Calculated properties

Ag2GeO3 [Cmc21] was studied in r2SCAN, where its E_nonpolar − E_polar equals 87.2 meV per atom.